Computed values

r²SCAN predicts that Sc6Au2CO in Fm-3m, #225 has a Sc magnetic moment of 0.10 μB and an Au magnetic moment of 0.06 μB.